- CuAuAl4 in P4/mmm, no. 123: DFT-r2SCAN dip position in the reflection spectrum 590 nm, reflectance at the dip minimum 27 %
- KAlTi2O6 in C2/c, no. 15: DFT-HSE06 computed band gap 5.03 eV
- PaPuSe4 in P4/mmm: r2SCAN+rVV10 magnetic moment at the Pa site 0.15 Bohr magnetons, magnetic moment at the Pu site 4.81 Bohr magnetons, magnetic moment at the Se site -0.06 Bohr magnetons
- Sr2GaGeTe5 in Cmc21, no. 36: r2SCAN+rVV10 mean Bader atomic volume of strontium 20.3 Å³, mean Bader atomic volume of gallium 17.6 Å³, mean Bader atomic volume of germanium 20.2 Å³, mean Bader atomic volume of tellurium 41.2 Å³
- NiMn4O8 in C2/m, no. 12: r2SCAN+U mean Bader atomic volume of nickel 9.4 Å³, mean Bader atomic volume of manganese 7.7 Å³, mean Bader atomic volume of oxygen 13.2 Å³
- Be2C3 in Pnnm, no. 58: DFT-r2SCAN conduction-band effective mass 0.35 m₀
- AgCdInS3 in Cm, no. 8, calculated at 300 K: r2SCAN+rVV10 frequency ω at which the normalized cumulative κL reaches 50% 35 1/cm, frequency ω at which the normalized cumulative κL reaches 90% 108 1/cm
- C13H13AgN4O3S in P-1: r2SCAN+rVV10 C44 7.0 GPa, C55 14.9 GPa, C66 6.5 GPa, C14 0.1 GPa, C15 5.2 GPa, C16 1.7 GPa